[r²SCAN] tetragonal perovskite TcSrO₃: magnetization M = 0.00 μ_B/atom
[r²SCAN] tetragonal Co₄FeMn₂W (space group No. 123): magnetization M = 1.97 μ_B/atom